columbite-type Nb2NiO6 (1 0 0) surface, top layer a half layer of Ni, then O by r2SCAN+U => empty surface states below conduction bottom 0.57 eV, tensile surface stress averaged over directions -2.3 N/m
CuMnP2O8 (1 0 -1) surface (P2_1/m), top layer 2 O, then O by r²SCAN => empty surface states below conduction bottom 0.16 eV, tensile surface stress averaged over directions 0.0 N/m
zinc-blende GaP (F-43m), (110) surface, ending in GaP over GaP by r²SCAN => empty surface states below conduction bottom 0.52 eV, tensile surface stress averaged over directions 0.6 N/m